Simulation summary

When Ru2VTiN2 in Imm2, no. 44 is calculated with DFT (PBEsol), the cell volume is 131.4 Å³ and the number of atoms in the cell is 12.

When IrMnTiHf in P4mm, no. 99 is calculated with hybrid DFT (HSE06), the cell volume is 60.37 Å³, the number of atoms in the cell is 4 and the volume per atom is 15.09 Å³.

When Bi2CaSb2O9 in Fmm2, no. 42 is calculated with DFT (r2SCAN), the cell volume is 752.6 Å³ and the number of atoms in the cell is 56.

We ran PET-OMAD-S (machine-learned potential) on Lu2AsTe in P-6m2 and found that its cell volume (16 atoms) is 399.2 Å³.